Calculated properties

Task: estimate the DFT-r2SCAN result for Cu3ZrSe4 (space group P-43m).
Answer: shear modulus G 16.2 GPa, Young's modulus (Y) 41.8 GPa, Poisson coefficient 0.29, crystallographic density D_x 5.35 g cm⁻³, incompressibility K 32.7 GPa and A^U 0.74

Q: What does DFT-r2SCAN give for HfIrBe4 (space group F-43m)?
A: The shear modulus G is 91.5 GPa and the Young's modulus (Y) is 235 GPa.

Task: estimate the DFT-r2SCAN result for Sc6PdIn2 (space group P-62m).
Answer: shear modulus G 37.2 GPa, Young's modulus (Y) 95.4 GPa, Poisson coefficient 0.28, crystallographic density D_x 4.91 g cm⁻³, incompressibility K 72.9 GPa and A^U 0.22

Q: What does r2SCAN+rVV10 give for YInTeS (space group R3m)?
A: The shear modulus G is 16.4 GPa, the Young's modulus (Y) is 42.0 GPa, the Poisson coefficient is 0.28, the crystallographic density D_x is 5.07 g cm⁻³, the incompressibility K is 30.2 GPa and the A^U is 0.45.

Q: What does DFT-r2SCAN give for Y3RhAg2In3 (space group P-62m)?
A: The shear modulus G is 34.1 GPa, the Young's modulus (Y) is 90.4 GPa, the Poisson coefficient is 0.32, the crystallographic density D_x is 7.63 g cm⁻³, the incompressibility K is 84.9 GPa and the A^U is 0.99.

Task: estimate the DFT-r2SCAN result for Y2CrAlC (space group P4/mmm).
Answer: shear modulus G 67.8 GPa, Young's modulus (Y) 164 GPa, Poisson coefficient 0.21, crystallographic density D_x 4.58 g cm⁻³, incompressibility K 92.8 GPa and A^U 0.44

Task: estimate the DFT-r2SCAN result for Ca2Cu4ZnSi3 (space group P-4m2).
Answer: shear modulus G 45.7 GPa, Young's modulus (Y) 118 GPa, Poisson coefficient 0.29, crystallographic density D_x 4.95 g cm⁻³, incompressibility K 94.6 GPa and A^U 0.58

Task: estimate the DFT-r2SCAN result for Hf2Pd3Zn2 (space group C2/m).
Answer: shear modulus G 45.4 GPa, Young's modulus (Y) 122 GPa, Poisson coefficient 0.35, crystallographic density D_x 11.4 g cm⁻³, incompressibility K 130 GPa and A^U 1.0

Q: What does DFT-r2SCAN give for PrPtSb (space group P6_3mc)?
A: The shear modulus G is 38.9 GPa, the Young's modulus (Y) is 103 GPa, the Poisson coefficient is 0.32, the crystallographic density D_x is 10.2 g cm⁻³, the incompressibility K is 88.1 GPa and the A^U is 0.39.

Task: estimate the r2SCAN+U result for Sr4MnTiO8 (space group Cmmm).
Answer: shear modulus G 84.1 GPa, Young's modulus (Y) 210 GPa, Poisson coefficient 0.25, crystallographic density D_x 5.23 g cm⁻³, incompressibility K 139 GPa and A^U 0.08

Q: What does DFT-r2SCAN give for SrMgPt2In (space group I-4m2)?
A: The shear modulus G is 26.5 GPa, the Young's modulus (Y) is 72.0 GPa, the Poisson coefficient is 0.36, the crystallographic density D_x is 9.20 g cm⁻³, the incompressibility K is 84.0 GPa and the A^U is 0.11.

Q: What does DFT-r2SCAN give for ZrCoCu2 (space group I4/mmm)?
A: The shear modulus G is 50.0 GPa, the Young's modulus (Y) is 136 GPa, the Poisson coefficient is 0.36, the crystallographic density D_x is 8.56 g cm⁻³, the incompressibility K is 162 GPa and the A^U is 1.1.